DFT results

compound & symmetry & system & method & remark & result & lab value \\
\hline
rhombohedral double perovskite MnNiLa$_{2}$O$_{6}$ & - & - & PBEsol+U & - & high-frequency dielectric constant 6.91; lattice contribution to the static dielectric constant 19.7; refr. index 2.63; n$_{max}$ − n$_{min}$ 0.055; R (below E$_{g}$) 0.201; electronic polarisability 18.2 Å³ per formula unit & - \\
HgICl$_{2}$ & P-1, no. 2 & - & r2SCAN+rVV10 shifted to the HSE06 gap & - & high-frequency dielectric constant 15.8; long-wavelength Δn 4.632; birefringence at 589 nm 2.058; direct absorption edge (α = 1 μm⁻¹) 0.70 eV; calculated onset energy in excess of the band gap E$_{g}$ 0.03 eV & - \\
HgK$_{6}$Se$_{4}$ & P6$_{3}$mc, no. 186 & - & r2SCAN and r2SCAN+rVV10 & - & high-frequency dielectric constant 3.86; lattice contribution to the static dielectric constant 3.63; refr. index 1.96; n$_{max}$ − n$_{min}$ 0.032; R (below E$_{g}$) 0.106; electronic polarisability 42.1 Å³ per formula unit & - \\
half-Heusler BiPdCe & - & - & r2SCAN+rVV10 and HSE06 & - & high-frequency dielectric constant 17.0; lattice contribution to the static dielectric constant 2.36; refr. index 4.12; n$_{max}$ − n$_{min}$ 0.000; R (below E$_{g}$) 0.371; electronic polarisability 16.0 Å³ per formula unit & - \\
AlNaTe$_{2}$ & I4/mcm, no. 140 & - & r²SCAN & - & high-frequency dielectric constant 6.62 & - \\
Ba3Sb2O6 & P-1 & - & r²SCAN & - & high-frequency dielectric constant 3.83; lattice contribution to the static dielectric constant 13.2; refr. index 1.96; n$_{max}$ − n$_{min}$ 0.054; R (below E$_{g}$) 0.105; electronic polarisability 26.0 Å³ per formula unit & - \\
Cs2NaBiCl6 & Fm-3m & - & r2SCAN and r2SCAN+rVV10 & has imaginary modes & high-frequency dielectric constant 2.97; lattice contribution to the static dielectric constant 5.78; refr. index 1.72; n$_{max}$ − n$_{min}$ 0.000; R (below E$_{g}$) 0.070; electronic polarisability 29.5 Å³ per formula unit & - \\
Sn$_{2}$Ca$_{3}$O$_{7}$ & Cmc2$_{1}$, no. 36 & - & HSE06 & - & high-frequency dielectric constant 3.57; refr. index 1.89; n$_{max}$ − n$_{min}$ 0.015; R (below E$_{g}$) 0.095; electronic polarisability 17.2 Å³ per formula unit & - \\
SnKSb & P6$_{3}$mc, no. 186 & - & HSE06 & - & high-frequency dielectric constant 9.75; refr. index 3.12; n$_{max}$ − n$_{min}$ 0.815; R (below E$_{g}$) 0.265; electronic polarisability 19.2 Å³ per formula unit & - \\
KCu(CO3)F & Pmc21 & - & r2SCAN and HSE06 & - & high-frequency dielectric constant 2.63; lattice contribution to the static dielectric constant 3.14; refr. index 1.62; n$_{max}$ − n$_{min}$ 0.152; R (below E$_{g}$) 0.056; electronic polarisability 7.54 Å³ per formula unit & - \\
Ba3La2Cr2Ti3O15 & Cmmm & - & r2SCAN+U and HSE06 & has imaginary modes & high-frequency dielectric constant 5.26; refr. index 2.29; n$_{max}$ − n$_{min}$ 0.021; R (below E$_{g}$) 0.154; electronic polarisability 43.2 Å³ per formula unit; max. polar LO freq. 756 cm⁻¹ & - \\
SrCuMgF6 & P-31c & - & r2SCAN and HSE06 & - & high-frequency dielectric constant 2.05; lattice contribution to the static dielectric constant 4.22; refr. index 1.43; n$_{max}$ − n$_{min}$ 0.013; R (below E$_{g}$) 0.032; electronic polarisability 7.72 Å³ per formula unit & - \\
ScInB$_{2}$O$_{6}$ & R-3, no. 148 & - & r²SCAN & - & high-frequency dielectric constant 3.54; lattice contribution to the static dielectric constant 7.21; refr. index 1.88; n$_{max}$ − n$_{min}$ 0.096; R (below E$_{g}$) 0.094; electronic polarisability 11.2 Å³ per formula unit & - \\
VTaO$_{4}$ & P2/c, no. 13 & - & r2SCAN+U and HSE06 & - & high-frequency dielectric constant 4.98; lattice contribution to the static dielectric constant 16.9; refr. index 2.23; n$_{max}$ − n$_{min}$ 0.062; R (below E$_{g}$) 0.145; electronic polarisability 8.94 Å³ per formula unit & - \\
PdCa$_{4}$O$_{6}$ & R-3c, no. 167 & - & HSE06 & - & high-frequency dielectric constant 4.33; refr. index 2.08; n$_{max}$ − n$_{min}$ 0.060; R (below E$_{g}$) 0.123; electronic polarisability 17.5 Å³ per formula unit & - \\
antimonselite (Sb$_{2}$Se$_{3}$) & - & using the r2SCAN-rVV10 relaxed structure & r2SCAN+rVV10 with independent particles and G0W0's gap & - & high-frequency dielectric constant 14.9 & electronic permittivity = 15.1 (Sb2S3 type, single crystal, along c, 90 K, infrared reflectivity) \\